First-principles data

EuPd₂Sn₂ [P4/nmm] / r2SCAN / distance to the convex hull 0.0 meV/atom / cohesive energy 4.14 eV per atom / total DOS at the Fermi energy 0.63 per eV per atom / bare Sommerfeld coefficient 7.40 mJ/(mol K²) / ρ_calc 8.82 g/cm^3 / DFT+SOC formation energy -0.759 eV per atom
MgGeP [P3̄m1] / r2SCAN / distance to the convex hull 109 meV/atom / cohesive energy 3.36 eV per atom / total DOS at the Fermi energy 0.06 per eV per atom / bare Sommerfeld coefficient 0.39 mJ/(mol K²) / ρ_calc 3.14 g/cm^3
C-H glass (36 at.% H, balance C, ρ = 2.627 g/cm³) / r²SCAN+rVV10 (remark: a learned potential made the glass; the glass is under strong stress) / vibrational entropy S_vib at 300 K 0.374 k_B per atom / zero-point energy per atom 236 meV/atom
Ca₃IrIn [Fmmm] / r2SCAN / distance to the convex hull 57 meV/atom / cohesive energy 3.57 eV per atom / total DOS at the Fermi energy 0.56 per eV per atom / bare Sommerfeld coefficient 6.65 mJ/(mol K²) / ρ_calc 5.32 g/cm^3 / DFT+SOC formation energy -0.399 eV per atom
Mo2P [I4/mcm] / PBEsol+DMFT / coefficient of the T-linear term in the electronic heat capacity 5.784 mJ/(mol K²)
ordered Ta₀.₅Nb₀.₅Zn₂ [F4̄3m] / r2SCAN / distance to the convex hull 2 meV/atom / cohesive energy 3.57 eV per atom / total DOS at the Fermi energy 0.38 per eV per atom / bare Sommerfeld coefficient 2.64 mJ/(mol K²) / ρ_calc 10.13 g/cm^3 / DFT+SOC formation energy -0.194 eV per atom
CdPdF₆ [R3̄] / r2SCAN / entropy of lattice vibrations at 50 K 24.8 J/(mol K) / entropy of lattice vibrations at 100 K 67.2 J/(mol K) / entropy of lattice vibrations at 200 K 145.6 J/(mol K) / entropy of lattice vibrations at 298 K 206.4 J/(mol K) / entropy of lattice vibrations at 600 K 331.2 J/(mol K) / entropy of lattice vibrations at 1000 K 429.6 J/(mol K)
ScNb [P2₁/m] / r2SCAN / distance to the convex hull 105 meV/atom / cohesive energy 5.12 eV per atom / total DOS at the Fermi energy 0.58 per eV per atom / bare Sommerfeld coefficient 2.74 mJ/(mol K²) / ρ_calc 5.54 g/cm^3
CsSrI₃ (cesium strontium iodide) [Cmcm] / r²SCAN, harmonic, at constant volume / C_v (r2SCAN, harmonic, T = 298 K) 123.5 J/(mol K)
Sc₃MgO [Cmmm] / r2SCAN / distance to the convex hull 17 meV/atom / cohesive energy 4.63 eV per atom / total DOS at the Fermi energy 0.57 per eV per atom / bare Sommerfeld coefficient 6.65 mJ/(mol K²) / ρ_calc 3.19 g/cm^3
Zr₄NiSi [P4/mcc] / r2SCAN / distance to the convex hull 40 meV/atom / cohesive energy 5.87 eV per atom / total DOS at the Fermi energy 0.66 per eV per atom / bare Sommerfeld coefficient 9.36 mJ/(mol K²) / ρ_calc 6.59 g/cm^3
HfCr₆P₄ [P6̄m2] / r2SCAN / distance to the convex hull 32 meV/atom / cohesive energy 4.27 eV per atom / total DOS at the Fermi energy 0.43 per eV per atom / bare Sommerfeld coefficient 11.1 mJ/(mol K²) / ρ_calc 6.98 g/cm^3 / DFT+SOC formation energy -0.561 eV per atom
MgCrCo2B4 [Pmmm] / PBEsol+DMFT / coefficient of the T-linear term in the electronic heat capacity 10.576 mJ/(mol K²)
Ge₂P₂S₆ [P2₁/c] / r2SCAN / entropy of lattice vibrations at 50 K 38 J/(mol K) / entropy of lattice vibrations at 100 K 104 J/(mol K) / entropy of lattice vibrations at 200 K 213 J/(mol K) / entropy of lattice vibrations at 298 K 294 J/(mol K) / entropy of lattice vibrations at 600 K 455 J/(mol K) / entropy of lattice vibrations at 1000 K 579 J/(mol K)
Ba₂RhO₃F [P4/nmm] / r2SCAN / heat capacity C_v at 50 K 39.9 J/(mol K) / heat capacity C_v at 100 K 88.9 J/(mol K) / heat capacity C_v at 200 K 134.4 J/(mol K) / heat capacity C_v at 298 K 152.6 J/(mol K) / heat capacity C_v at 600 K 168.0 J/(mol K) / heat capacity C_v at 1000 K 172.2 J/(mol K)
YAu₂ZnAl₂ [P3̄m1] / r2SCAN / distance to the convex hull 76 meV/atom / cohesive energy 3.86 eV per atom / total DOS at the Fermi energy 0.43 per eV per atom / bare Sommerfeld coefficient 6.00 mJ/(mol K²) / ρ_calc 8.94 g/cm^3 / DFT+SOC formation energy -0.623 eV per atom
AuAl intermetallic / r2SCAN / relative formation volume 2.63 % / formation energy -78.0 kJ/mol / E(compound) − E(competing phases) -0.76 kJ/mol / Young's modulus E 90.2 GPa / modulus of hydrostatic compression 113 GPa / elastic shear modulus 33 GPa
La₃Cu₂In₃ [C2/m] / r2SCAN / distance to the convex hull 37 meV/atom / cohesive energy 3.82 eV per atom / total DOS at the Fermi energy 0.85 per eV per atom / bare Sommerfeld coefficient 16.00 mJ/(mol K²) / ρ_calc 7.11 g/cm^3
Ti₃NbMn₈ [P3m1] / r2SCAN / distance to the convex hull 0.0 meV/atom / cohesive energy 3.97 eV per atom / total DOS at the Fermi energy 0.52 per eV per atom / bare Sommerfeld coefficient 14.6 mJ/(mol K²) / ρ_calc 6.52 g/cm^3
ZrCoSi [Pnma], (001) slab, 14.1 Å thick film / PBEsol+DMFT / coefficient of the T-linear term in the electronic heat capacity 7.242 mJ/(mol K²)
Nb₆FeRh [Pm3̄] / r2SCAN / distance to the convex hull 21 meV/atom / cohesive energy 6.24 eV per atom / total DOS at the Fermi energy 0.88 per eV per atom / bare Sommerfeld coefficient 16.56 mJ/(mol K²) / ρ_calc 8.82 g/cm^3
Zr₄HfCrN₆ [C2/m] / PBEsol+DMFT / coefficient of the T-linear term in the electronic heat capacity 37.25 mJ/(mol K²)
Y5Rh4Ge10 [P4/mbm] / r2SCAN / distance to the convex hull 1 meV/atom / cohesive energy 5.13 eV per atom / total DOS at the Fermi energy 0.35 per eV per atom / bare Sommerfeld coefficient 15.8 mJ/(mol K²) / ρ_calc 7.26 g/cm^3
Zr₂MnZn₁₆ [R3m] / r2SCAN / distance to the convex hull 15 meV/atom / cohesive energy 2.19 eV per atom / total DOS at the Fermi energy 0.25 per eV per atom / bare Sommerfeld coefficient 11.0 mJ/(mol K²) / ρ_calc 7.60 g/cm^3
WNi₇ [Fm3̄m] / PBEsol+DMFT / coefficient of the T-linear term in the electronic heat capacity 22.920 mJ/(mol K²)
Ba2ScAlS5 [Cmc21] / r²SCAN+rVV10 / heat capacity C_v at 50 K 54.9 J/(mol K) / heat capacity C_v at 100 K 122.4 J/(mol K) / heat capacity C_v at 200 K 183.6 J/(mol K) / heat capacity C_v at 298 K 203.4 J/(mol K) / heat capacity C_v at 600 K 218.7 J/(mol K) / heat capacity C_v at 1000 K 222.3 J/(mol K)
NdRh₆Ge₄ [P6̄m2] / PBEsol+DMFT / coefficient of the T-linear term in the electronic heat capacity 10.36 mJ/(mol K²)
Ti₄Nb₂In₃ [C2/m] / r2SCAN / distance to the convex hull 74 meV/atom / cohesive energy 4.45 eV per atom / total DOS at the Fermi energy 0.67 per eV per atom / bare Sommerfeld coefficient 14.13 mJ/(mol K²) / ρ_calc 7.06 g/cm^3
Sc₂SnSb [Cmcm] / r2SCAN / distance to the convex hull 23 meV/atom / cohesive energy 4.35 eV per atom / total DOS at the Fermi energy 0.38 per eV per atom / bare Sommerfeld coefficient 3.52 mJ/(mol K²) / ρ_calc 5.56 g/cm^3 / DFT+SOC formation energy -0.886 eV per atom
V₉Se₈ [P1] / PBEsol+DMFT / coefficient of the T-linear term in the electronic heat capacity 40.58 mJ/(mol K²)
Ag₂ZnSiO₄ [I4̄] / r2SCAN / heat capacity C_v at 50 K 51.2 J/(mol K) / heat capacity C_v at 100 K 85.6 J/(mol K) / heat capacity C_v at 200 K 128.8 J/(mol K) / heat capacity C_v at 298 K 152.8 J/(mol K) / heat capacity C_v at 600 K 183.2 J/(mol K) / heat capacity C_v at 1000 K 192.8 J/(mol K)
Sc₆MgSb₂ [P6̄2m] / r2SCAN / distance to the convex hull 102 meV/atom / cohesive energy 3.95 eV per atom / total DOS at the Fermi energy 0.74 per eV per atom / bare Sommerfeld coefficient 15.75 mJ/(mol K²) / ρ_calc 4.19 g/cm^3 / DFT+SOC formation energy -0.506 eV per atom